Simulation summary

[optB86b-vdW] Dy2CBr2 (R-3m) (remark: 4f moments left out): magnetic moment = 0.00 μB per formula unit
[r2SCAN+rVV10] LiFeH4 (Cmmm) (remark: another spin order may be lower): total magnetic moment per formula unit = 1.87 μB
[MS1] Fe5Sn (P4/mmm) (remark: another spin order may be lower): magnetic moment = 12.67 μB per formula unit
[r2SCAN+U] FeAl2(PO4)3 (R-3c) (remark: the magnetic order is undecided): net magnetic moment = 5.00 μB/formula unit
[r2SCAN+rVV10] Ag2LuScO4 (R-3m): total magnetic moment = 0.00 μB per formula unit
[r2SCAN] Ba8HfSn7O24 (P4/mmm): magnetic moment per formula unit = 0.00 μB
[r2SCAN] Li5In2Al2 (P-3m1): total spin moment = 0.00 μB per formula unit
[r2SCAN+rVV10] CsCu2Sc3Te6 (C2/m): total spin moment = 0.00 μB/formula unit
[vdW-DF3-opt2] GaGe4SCl (R3m): net magnetic moment = 0.00 μB per formula unit
[r2SCAN] V2Ru3Si (P-3m1): total spin moment = 0.00 μB/formula unit
[r2SCAN] V6GeSi (Pm-3) (remark: the magnetic order is undecided): magnetic moment = 1.4 μB per formula unit
[r2SCAN] Li23Zr12N23 (P31m): total spin moment = 0.00 μB/formula unit
[r2SCAN] Cu2ZnTcO6 (Fmmm): total magnetic moment = 0.00 μB per formula unit
[HSE06] MnRh2Al (Fm-3m) (remark: other calculations of this phase find no net moment): total magnetic moment per formula unit = 4.73 μB
[r2SCAN] Pd7AgAs2 (I4/mmm): net magnetic moment = 0.00 μB per formula unit
[r2SCANh] Ag2HgGeSe4 (I-42m): total spin moment = 0.00 μB/formula unit